Within DFT-r2SCAN, BaO in P6̄m2, no. 187 is found to have a unit-cell volume of 41.04 Å³ and a number of atoms in the cell of 2.
Within r²SCAN+rVV10, Bi2In2Te5 in P-3m1 is found to have a unit-cell volume (9 atoms) of 292.3 Å³.
Within r²SCAN+D3(BJ), AsFCl₂ in Cm, no. 8 (remark: doubtful: it relaxed to a cell whose proportions differ from the given one's by over 8%) is found to have a conventional cell volume of 204.8 Å³, a number of atoms in the cell of 8 and a volume per atom of 25.60 Å³.
Fe in I4/mmm was studied in DFT-PBE, where its unit-cell volume equals 21.53 Å³ and its number of atoms in the cell equals 2.
Li2BiAsF12 in P-1 was studied in RPBE, where its volume of the unit cell equals 218.2 Å³ and its number of formula units Z equals 1.
Within DFT (LDA), Pt₃Zn in Fmmm, no. 69 is found to have a cell volume V (Z = 4) of 230.6 Å³ and a volume per atom of 14.41 Å³.
Zn₄HgTe₅ in Imm2, no. 44 was studied in DFT (LDA), where its unit-cell volume equals 570.7 Å³ and its number of formula units Z equals 2.
Within r²SCAN0, ThOSe in P4/nmm is found to have a volume of the unit cell (6 atoms) of 114.1 Å³.